Computed values

According to PET-OMAD-S (machine-learned potential), cubic Zn<sub>4</sub>Se<sub>3</sub>S (P-43m) has a mean linear thermal expansion coefficient at 300 K of 7.443 10⁻⁶/K, a mean Grüneisen parameter at 300 K of 0.806, a heat capacity at constant pressure at 300 K of 188.24 J/(mol K) and an entropy at 298.15 K of 277.20 J/(mol K).
At the PBEsol, harmonic level, orthorhombic BiAg<sub>5</sub>Se<sub>4</sub> (Cmc2<sub>1</sub>) shows a ratio of the lowest phonon gap's upper edge to its lower (1 if there is no gap) by PBEsol of 1, a zero-point energy by PBEsol of 18.3 meV per atom and a vibrational entropy at 298 K by PBEsol of 491 J/(mol K).
At the r²SCAN, harmonic, at constant volume level, tetragonal Au<sub>2</sub>LaSi<sub>2</sub> (I4/mmm) (element: Au) shows a harmonic heat capacity at 298 K by r2SCAN of 117.0 J/(mol K).
At the PBEsol, harmonic level, K4In13Bi10 (I-43m) (element: K) shows a ratio of the lowest phonon gap's upper edge to its lower (1 if there is no gap) by PBEsol of 1.15, a zero-point energy by PBEsol of 14.7 meV per atom, a vibrational entropy at 298 K by PBEsol of 1515 J/(mol K), a mean frequency of K's vibrations by PBEsol of 39 cm⁻¹ and a mean force constant of K by PBEsol of 5 N/m.
At the PET-OMAD-S (machine-learned potential) level, cubic Rh<sub>3</sub>AgSc<sub>4</sub> (Im-3m) shows a mean linear thermal expansion coefficient at 300 K of 11.57 10⁻⁶/K, a mean Grüneisen parameter at 300 K of 1.884, a heat capacity at constant pressure at 300 K of 192.48 J/(mol K) and an entropy at 298.15 K of 273.84 J/(mol K).
At the PET-OMAD-S (machine-learned potential) level, B1 NaI shows a mean linear thermal expansion coefficient at 300 K of 44.43 10⁻⁶/K, a mean Grüneisen parameter at 300 K of 1.692, a heat capacity at constant pressure at 300 K of 52.32 J/(mol K) and an entropy at 298.15 K of 99.28 J/(mol K). When it is measured, the linear thermal expansion coefficient is 48 10⁻⁶/K (NaCl type), the Grüneisen parameter is 1.71 (high-temperature limit, thermal expansion data), the heat capacity is 52.09 J/(mol K) (298 K) and the standard entropy is 98.5 J/(mol K) (298 K).
According to PET-OMAD-S (machine-learned potential), 4H-ZnS (P6<sub>3</sub>mc) (initial structure: P63mc) has a lowest optical phonon at the zone centre (negative if imaginary) of 55.92 cm⁻¹, a mean linear thermal expansion coefficient at 300 K of 6.777 10⁻⁶/K, a thermal expansion coefficient across the c axis at 300 K of 6.753 10⁻⁶/K, a thermal expansion coefficient along the c axis at 300 K of 6.825 10⁻⁶/K, a mean Grüneisen parameter at 300 K of 0.794 and a heat capacity at constant pressure at 300 K of 45.24 J/(mol K). When ZnS (F-43m) is measured, the linear thermal expansion coefficient is 6.3 10⁻⁶/K (273 K, multispectral grade). When ZnS (hexagonal, P63mc) is measured, the linear thermal expansion coefficient is 6.5 10⁻⁶/K (in the basal plane) and the linear thermal expansion coefficient is 4.6 10⁻⁶/K (along c). When ZnS (phase not stated) is measured, the Grüneisen parameter is 0.63 (298 K). When ZnS (sphalerite, F-43m) is measured, the heat capacity is 10.8 cal/(mol K) (298 K).
At the PBEsol with the coupling to phonons level, ZrNb3 (P4/nmm) shows a Sommerfeld coefficient γ of 42.16 mJ/(mol K²). When Nb0.75Zr0.25 (alloy, Im-3m) is measured, the Sommerfeld coefficient is 10.2 mJ/(mol K²) (polycrystal, arc-melted, annealed at 1000 C).
At the a learned potential, harmonic, on a structure that the potential relaxed and DFT didn't level, Cs3CuTiS4 (P2/c) shows a ratio of the lowest phonon gap's upper edge to its lower (1 if there is no gap) by a learned potential of 1.14, a zero-point energy by a learned potential of 30.2 meV per atom and a vibrational entropy at 298 K by a learned potential of 360.0 J/(mol K).
According to DFT-PBEsol, rhombohedral TiNaS<sub>2</sub> (R-3m) has an entropy at 298.15 K of 112.12 J/(mol K).
According to PET-OMAD-S (machine-learned potential), Na3ScIn2S6 (C2/m) has a mean linear thermal expansion coefficient at 300 K of 19.36 10⁻⁶/K, a mean Grüneisen parameter at 300 K of 1.496, a heat capacity at constant pressure at 300 K of 286.4 J/(mol K) and an entropy at 298.15 K of 378.5 J/(mol K).
At the PBEsol, harmonic, at constant volume level, UMoB4 (P6/mmm) shows a harmonic heat capacity at 298 K by PBEsol of 98.4 J/(mol K).
At the PET-OMAD-S (machine-learned potential) level, rock salt BiY (Fm-3m) shows a mean linear thermal expansion coefficient at 300 K of 13.25 10⁻⁶/K, a mean Grüneisen parameter at 300 K of 1.716, a heat capacity at constant pressure at 300 K of 49.72 J/(mol K) and an entropy at 298.15 K of 89.20 J/(mol K).
According to r²SCAN+rVV10, harmonic, monoclinic Sr(OH)<sub>2</sub>·H<sub>2</sub>O (Pc) has a ratio of the lowest phonon gap's upper edge to its lower (1 if there is no gap) by r2SCAN of 1.06, a zero-point energy by r2SCAN of 180.0 meV per atom and a vibrational entropy at 298 K by r2SCAN of 124.0 J/(mol K).
According to DFT-PBEsol, Sn3WO8 (Immm) has a mean linear thermal expansion coefficient at 300 K of 8.815 10⁻⁶/K, a mean Grüneisen parameter at 300 K of 1.540, a heat capacity at constant pressure at 300 K of 241.8 J/(mol K) and an entropy at 298.15 K of 242.2 J/(mol K).
At the DFT (LDA) level, frankdicksonite (BaF<sub>2</sub>) shows a lowest optical phonon at the zone centre (negative if imaginary) of 201.8 cm⁻¹, a mean linear thermal expansion coefficient at 300 K of 15.05 10⁻⁶/K, a mean Grüneisen parameter at 300 K of 1.578, a heat capacity at constant pressure at 300 K of 70.56 J/(mol K) and an entropy at 298.15 K of 91.23 J/(mol K). Measurements on it find a Grüneisen parameter of 1.797 (fluorite, 298 K), a heat capacity of 71.1 J/(mol K) (300.7 K) and a standard entropy of 96.4 J/(mol K) (298 K).
According to PBEsol, quasi-harmonic to first order, at constant pressure, with the electrons' part, if any, rhombohedral SnLiSb (R3m) has a heat capacity at constant pressure at 300 K by PBEsol of 73.5 J/(mol K).
According to a learned potential, harmonic, at constant volume, on a structure that the potential relaxed and DFT didn't, Re3SnAs4P2 (I4/mmm) (element: Sn) has a harmonic heat capacity at 298 K by a learned potential of 227 J/(mol K).
At the PET-OMAD-S (machine-learned potential) level, trigonal ZnCdS<sub>2</sub> (P3m1) shows an entropy at 298.15 K of 133.08 J/(mol K).
According to PBEsol, harmonic, cubic PaCsO<sub>3</sub> (Fd-3m) has a ratio of the lowest phonon gap's upper edge to its lower (1 if there is no gap) by PBEsol of 1.09, a zero-point energy by PBEsol of 44.8 meV per atom and a vibrational entropy at 298 K by PBEsol of 151.5 J/(mol K).
At the PBEsol, harmonic level, Ba2CuScO4 (P4/mmm) shows a ratio of the lowest phonon gap's upper edge to its lower (1 if there is no gap) by PBEsol of 1.14, a zero-point energy by PBEsol of 48.1 meV per atom and a vibrational entropy at 298 K by PBEsol of 224.8 J/(mol K).
According to PET-OMAD-S (machine-learned potential), cubic AlCu<sub>2</sub>Li (Fm-3m) has a lowest optical phonon at the zone centre (negative if imaginary) of 128.9 cm⁻¹, a mean linear thermal expansion coefficient at 300 K of 19.13 10⁻⁶/K, a mean Grüneisen parameter at 300 K of 1.755, a heat capacity at constant pressure at 300 K of 90.48 J/(mol K) and an entropy at 298.15 K of 113.16 J/(mol K).
At the DFT-PBEsol level, Hf (Fm-3m) shows a mean linear thermal expansion coefficient at 300 K of 7.552 10⁻⁶/K, a mean Grüneisen parameter at 300 K of 1.252, a heat capacity at constant pressure at 300 K of 25.77 J/(mol K) and an entropy at 298.15 K of 48.37 J/(mol K). Measurements on Hf (P63/mmc) find a Grüneisen parameter of 0.98, a heat capacity of 26.2 J/(mol K) (273 to 373 K, mean over range) and a standard entropy of 43.6 J/(mol K) (298 K). Measurements on Hf (hcp, P63/mmc) find a linear thermal expansion coefficient of 5.9 10⁻⁶/K.
At the DFT-PBEsol level, trigonal Ir<sub>2</sub>AgY<sub>3</sub> (P-3m1) shows a mean linear thermal expansion coefficient at 300 K of 10.08 10⁻⁶/K, a mean Grüneisen parameter at 300 K of 1.801, a heat capacity at constant pressure at 300 K of 149.58 J/(mol K) and an entropy at 298.15 K of 255.24 J/(mol K).